{"formula": "Ni3Sb5Te", "sg": "P2/m", "xc": "r²SCAN", "minimum nickel–antimony bond distance d_min [Å]": 2.54, "minimum nickel–tellurium bond distance d_min [Å]": 2.54}